Calculated properties

## LuPd (110) covered by Au (110)
r²SCAN+rVV10 results
work of separation: 3.02 J/m²
shortest distance across: 2.71 Å
contact potential: 1.51 eV

## monoclinic VMnFe4 (P2/c)
r²SCAN results
site moments (V): -1.55 μB
site moments (Mn): 3.31 μB

## tetragonal SrCoIrGe2 (I-4m2)
r²SCAN results
log moment slope with log volume: 7.56
hydrostatic bulk modulus: 80.4 GPa

## junction between GaN and Ga0.8125Al0.1875N, pseudomorphic on GaN(10−10)
HSE06 + spin-orbit coupling results
remark: this method failed a lab check: barrier for holes
hole barrier from the first layer into the second: 0.098 eV

## rhombohedral BaNiF6 (barium hexafluoronickelate(IV)) (R-3m)
r²SCAN results
energy above hull: 0.0 meV/atom
cohesive energy: 4.27 eV/atom
density: 4.78 g/cm³

## chalcopyrite copper gallium telluride
r²SCAN + spin-orbit coupling results
valence split off energy: 0.56 eV
valence spin splitting: 1 meV
valence spin splitting coefficient α: 0.10 eV Å
conduction spin splitting: 0.00 meV

## trigonal Sc4In2O9 (P-3c1), Sc monovacancy (V_Sc), Wyckoff position 4d (1/3, 2/3, 0.31)
r²SCAN with HSE06 band edges results
transition level above valence band (+3/+2): 0.56 eV
transition level below conduction band (+3/+2): 4.87 eV
transition level above valence band (+2/+1): 1.22 eV
transition level below conduction band (+2/+1): 4.20 eV
transition level above valence band (-2/-3): 1.88 eV
transition level below conduction band (-2/-3): 3.55 eV

## monoclinic YSe2 (yttrium diselenide) (P21/c)
r²SCAN results
mean electron effective mass: 0.40 electron masses

## tetragonal VNi2Pt (I4/mmm)
r²SCAN results
Neel temperature: 136 K
mean field temperature: 199 K
Curie Weiss temperature: 69 K
magnon bandwidth: 327 meV
fastest magnon speed: 65 km/s

## cubic Sc2O3 (Ia-3), F on O's site
HSE results
zero phonon line (hole capture at charge 0): 5.38 eV
relaxation energy (hole capture at charge 0): 1.17 eV
mean phonon energy (hole capture at charge 0): 61 meV
lower bound on the Huang Rhys factor (hole capture at charge 0): 19.2
classical barrier to nonradiative capture (hole capture at charge 0): 3.77 eV
emission peak if radiative (hole capture at charge 0): 4.21 eV

## trigonal NaLiPuBr6 (P-31c)
r²SCAN+rVV10 shifted to the HSE06 gap results
theoretical onset above band gap: 0.14 eV
onset of direct absorption at 10 per μm: 2.93 eV
direct absorption at 589 nm: 0.41 per μm
efficiency of an ideal solar cell 0.5 μm thick by direct absorption: 18.4 %

## hexagonal IrCuAl6 (P-6m2)
PET-OMat-S (machine-learned potential) results
shear modulus (Hill average): 16.99 GPa
Young's modulus (Hill average): 48.57 GPa
elastic constant C11: 150.0 GPa
elastic constant C12: 144.6 GPa
elastic constant C13: 58.80 GPa
elastic constant C33: 211.7 GPa

## junction between KTaO3 and Pb0.5Sr0.5HfO3, pseudomorphic on Pb0.5Sr0.5HfO3(001)
a dielectric-dependent hybrid + spin-orbit coupling results
hole barrier from the first layer into the second: -0.740 eV
theoretical first layer's gap: 3.545 eV
theoretical second layer's gap: 4.271 eV

## rhombohedral Sr6ScGa(BO3)6 (R-3)
r²SCAN results
highest mode slope: 5.8 cm-1/GPa
highest mode Gruneisen parameter: 0.42
least Gruneisen parameter of modes from 50 cm-1: -0.07
bulk modulus: 95 GPa

## rhombohedral Mg3Rh2In2 (R-3m)
r²SCAN results
permittivity at 633 nm (ε1): -1.0
permittivity at 633 nm (ε2): 13

## Sc8GeP3Se4 (R-3m)
r²SCAN results
wavelength (dip in reflectance): 490 nm
reflectance (dip in reflectance): 30 %